crystal & symmetry & experimental value & functional & remark & result \\
\hline
LiVO$_{2}$ & I4$_{1}$/amd & LiVO2 (R-3m): density = 4.4 g/cm³ & r2SCAN+U & - & volumetric mass density 4.18 g/cm³; energy relative to competing phases -28 meV atom⁻¹ \\
Ac2Mg3P4 & P3m1 & - & r2SCANh & - & calculated direct band gap 1.54 eV; volumetric mass density 4.61 g/cm³; energy relative to competing phases 33 meV atom⁻¹ \\
Gd$_{5}$Rh$_{3}$ & P6$_{3}$/mcm & - & DFT-r2SCAN & - & net spin moment 4.62 μB per atom \\
Zn$_{2}$SeCl$_{2}$ & P$\bar{4}$m2 & - & r2SCAN+rVV10 & or more & highest hole effective mass in any crystal direction 50 mₑ \\